Calculated properties

PBE+U run on Tl2FeO2 (Ibam) finished: unit-cell volume = 438.8 Å³, number of atoms in the cell = 20, volume per atom = 21.94 Å³